| crystal | symmetry | method | result |
|---|---|---|---|
| CsFeMo2O8 | P-3, trigonal | r²SCAN+U | single-crystal elastic constant C11 44.2 GPa; single-crystal elastic constant C12 -11.1 GPa; single-crystal elastic constant C13 11.4 GPa; single-crystal elastic constant C33 22.7 GPa; single-crystal elastic constant C44 18.1 GPa; single-crystal elastic constant C14 -0.6 GPa |
| Fr2NaGa3F12 | R-3m | r2SCAN | electric field gradient (EFG) V$_{zz}$ at francium nuclei -1.05 ×10²¹ V/m²; Fr-site field-gradient asymmetry parameter 0.00; electric field gradient (EFG) V$_{zz}$ at sodium nuclei 0.144 ×10²¹ V/m²; Na-site field-gradient asymmetry parameter 0.00; magnitude of e²qQ/h at the Na site 0.362 MHz; frequency of the uppermost Na NQR line 0.181 MHz |